First-principles data

TiV2O4 in Fd-3m was studied in the spin-polarised Bethe-Salpeter equation (on G0W0's levels from HSE06), where its lowest d-d exciton energy (BSE) equals 1.15 eV.